Calculated properties

- triclinic MoO(SO4) [P-1]: r2SCAN+U vibrational free energy (50 K) 92 meV/atom, vibrational free energy (100 K) 90 meV/atom, vibrational free energy (200 K) 82 meV/atom, vibrational free energy (298 K) 68 meV/atom, vibrational free energy (600 K) -6 meV/atom, vibrational free energy (1000 K) -156 meV/atom
- monoclinic Y4Hf3Ge3O18 [Cm]: HSE06 theoretical smallest direct gap 5.582 eV, hole mass (harmonic mean over directions) 1.469 m_e
- Fe5Sn2B [I4/mcm], (211) surface: r²SCAN work function 4.21 eV
- Zr3Au2Zn4 [C2/m]: r²SCAN magnetic moment 0.00 μB per atom